amorphous Te-Ge-As-Se (24 at.% Ge, 10 at.% As and 8 at.% Se, balance Te) | r2SCAN+rVV10 (remark: a learned potential made the glass) | mass density ρm: 5.25 g/cm^3